Computed values

With DFT (PBEsol), we obtain for Sr2CuH6 (P-3m1) a unit cell volume of 96.65 Å³, a number of atoms in the cell of 9 and a volume per atom of 10.74 Å³.
Calculations on W3MoTe2Se4S2 (P3m1) with r2SCAN+rVV10 yield a unit cell volume of 253.3 Å³, a number of formula units Z of 1 and a volume per atom of 21.11 Å³.
Calculations on Mg2HfGeO6 (#146) with PET-OMat-S+D3(BJ) (machine-learned potential) yield a unit cell volume (hexagonal axes) of 318.6 Å³, a number of atoms in the cell of 30 and a volume per atom of 10.62 Å³.
With r2SCAN meta-GGA, we obtain for Ni3Rh8 (#12) a unit cell volume (22 atoms) of 287.1 Å³.
Calculations on FeNbO4 (#22) with DFT (PBEsol) yield a unit cell volume of 291.0 Å³ and a number of atoms in the cell of 24.
Calculations on Hf2Zr8CuAu (#139) with SevenNet-0 (machine-learned potential) yield a unit cell volume (Z = 2) of 520.7 Å³ and a volume per atom of 21.70 Å³.
With PET-OMat-S (machine-learned potential), we obtain for Nb4Rh (I4/m) a unit cell volume (Z = 2) of 174.6 Å³ and a volume per atom of 17.46 Å³.
With r2SCAN meta-GGA, we obtain for K2PtTe2 (#71) a unit cell volume (Z = 2) of 326.3 Å³.
With PET-MAD-S 1.6+D3(BJ) (machine-learned potential), we obtain for BaSrAg2Sb2 (#164) a unit cell volume of 175.9 Å³ and a number of formula units Z of 1.
Calculations on NaUO3F (R3m) with r2SCAN+rVV10 yield a unit cell volume (hexagonal axes, 18 atoms) of 237.2 Å³.
Calculations on SiGe8C (#160) with HSE06 hybrid DFT yield a unit cell volume (hexagonal axes, 30 atoms) of 612.8 Å³.
With DFT (PBEsol), we obtain for Hf3FeRh2 (#123) a unit cell volume of 97.19 Å³ and a number of atoms in the cell of 6.
With DFT (PBEsol), we obtain for Cd4SeTe3 (#38) a unit cell volume of 521.5 Å³ and a number of formula units Z of 2.
Calculations on TiS (#194) with DFT (PBE) yield a unit cell volume (Z = 2) of 59.50 Å³.
With r2SCAN meta-GGA, we obtain for Y2MnCo2 (#71) a unit cell volume of 188.3 Å³ and a number of formula units Z of 2.
With PET-OMAD-S (machine-learned potential), we obtain for chalcopyrite BeSiN2 (#122) a unit cell volume (Z = 4) of 133.4 Å³ and a volume per atom of 8.339 Å³.